Zr5Al11 [P4mm] by DFT-r2SCAN -> interband contribution to ε2 at 3 eV 19, interband contribution to ε2 at 5 eV 13
DyVO4 [I41/amd] by r²SCAN+D3 -> ΔHf -3.32 eV atom⁻¹
Zr2InN(0001) [P63/mmc]/MgS(100) [Fm-3m] junction by r²SCAN+rVV10 -> shortest nearest-neighbor distance across the interface 2.70 Å, interface dipole (ID) 2.35 eV
RaSrInSbO6 [F-43m] by DFT-r2SCAN -> Vzz(Ra) 0.00 ×10²¹ V/m², Vzz(Sr) 0.00 ×10²¹ V/m², Vzz(In) 0.00 ×10²¹ V/m², Vzz(Sb) 0.00 ×10²¹ V/m², Vzz(O) 10.7 ×10²¹ V/m², oxygen electric field gradient (EFG) asymmetry parameter 0.23